Calculated properties

HSE06 with spin–orbit coupling gives valence-band holes in stannite Cu2CdGeS4 a Seebeck coefficient α for a doping density of 1e+18/cm³ at 300 K of 595 μV K⁻¹, a Seebeck coefficient α for a doping density of 1e+19/cm³ at 300 K of 399 μV K⁻¹, a Seebeck coefficient α for a doping density of 1e+20/cm³ at 300 K of 212 μV K⁻¹ and a Seebeck coefficient α for a doping density of 1e+21/cm³ at 300 K of 66 μV K⁻¹.